Within r2SCAN, the La 3d XPS peak of Ni2MgLa2 [#127] (reference: fcc lanthanum, in space group 225) is found to have an initial state part of the shift of -0.66 eV.